At the DFT-r2SCAN level, LiV6O15 (space group Cm) shows a cell volume V of 516.1 Å³ and a number of formula units Z of 2.